1. Sr3RuO6 (strontium ruthenium oxide) (P1, #1): DFT (r2SCAN) E above hull 0.0 meV per atom, atomisation energy per atom 5.23 eV per atom, D(EF) 0.16 per eV per atom, band-structure Sommerfeld coefficient γ_band 3.9 mJ/(mol K²), volumetric mass density 5.47 g/cm³
2. ZrCo4Zn intermetallic (F-43m, #216): DFT (r2SCAN) E above hull 14 meV per atom, atomisation energy per atom 4.51 eV per atom, D(EF) 1.15 per eV per atom, band-structure Sommerfeld coefficient γ_band 16.26 mJ/(mol K²), volumetric mass density 8.37 g/cm³
3. Ba2MgAu3Ge4 (P-4m2): DFT (r2SCAN) E above hull 44 meV per atom, atomisation energy per atom 3.71 eV per atom, D(EF) 0.38 per eV per atom, band-structure Sommerfeld coefficient γ_band 8.9 mJ/(mol K²), volumetric mass density 8.50 g/cm³, spin-orbit-corrected formation energy per atom -0.567 eV per atom
4. Pd8Al2Sn intermetallic (C2/m, #12): DFT (r2SCAN) E above hull 34 meV per atom, atomisation energy per atom 4.54 eV per atom, D(EF) 0.38 per eV per atom, band-structure Sommerfeld coefficient γ_band 9.9 mJ/(mol K²), volumetric mass density 10.2 g/cm³, spin-orbit-corrected formation energy per atom -0.608 eV per atom
5. La2Rh12Si7 (lanthanum rhodium silicide) (P-6, #174): DFT (r2SCAN) E above hull 0.0 meV per atom, atomisation energy per atom 6.03 eV per atom, D(EF) 0.33 per eV per atom, band-structure Sommerfeld coefficient γ_band 16.2 mJ/(mol K²), volumetric mass density 8.92 g/cm³
6. Ca3Ru4Si4 (calcium ruthenium silicide) (I-43m, #217): DFT (r2SCAN) E above hull 39 meV per atom, atomisation energy per atom 5.27 eV per atom, D(EF) 0.24 per eV per atom, band-structure Sommerfeld coefficient γ_band 6.3 mJ/(mol K²), volumetric mass density 5.20 g/cm³
7. Zr4CuAs (zirconium copper arsenide) (P4/mcc, #124): DFT (r2SCAN) E above hull 65 meV per atom, atomisation energy per atom 5.47 eV per atom, D(EF) 0.74 per eV per atom, band-structure Sommerfeld coefficient γ_band 10.50 mJ/(mol K²), volumetric mass density 7.13 g/cm³
8. TaIr2Zn intermetallic (Pmmm, #47): DFT (r2SCAN) E above hull 59 meV per atom, atomisation energy per atom 6.50 eV per atom, D(EF) 0.41 per eV per atom, band-structure Sommerfeld coefficient γ_band 3.88 mJ/(mol K²), volumetric mass density 17.65 g/cm³, spin-orbit-corrected formation energy per atom -0.573 eV per atom
9. PdSbTe3 (C2/m): r²SCAN+rVV10 E above hull 94 meV per atom, atomisation energy per atom 3.12 eV per atom, D(EF) 0.42 per eV per atom, band-structure Sommerfeld coefficient γ_band 4.95 mJ/(mol K²), volumetric mass density 7.25 g/cm³, spin-orbit-corrected formation energy per atom -0.167 eV per atom
10. DyHg2 (P6/mmm): DFT (r2SCAN) E above hull 13 meV per atom, D(EF) 0.51 per eV per atom, band-structure Sommerfeld coefficient γ_band 3.63 mJ/(mol K²), volumetric mass density 13.24 g/cm³, net magnetisation without the 4f contribution 0.21 μB per formula unit, spin-orbit-corrected formation energy per atom -0.523 eV per atom
11. Ca2ZnSb2 (calcium zinc antimonide) (Ibam, #72): r²SCAN+rVV10 E above hull 13 meV per atom, atomisation energy per atom 3.28 eV per atom, D(EF) 0.04 per eV per atom, band-structure Sommerfeld coefficient γ_band 0.50 mJ/(mol K²), volumetric mass density 4.63 g/cm³, spin-orbit-corrected formation energy per atom -0.943 eV per atom
12. YAlSi (yttrium aluminum silicide) (P-6m2, #187): DFT (r2SCAN) E above hull 7 meV per atom, atomisation energy per atom 4.79 eV per atom, D(EF) 0.12 per eV per atom, band-structure Sommerfeld coefficient γ_band 0.87 mJ/(mol K²), volumetric mass density 3.97 g/cm³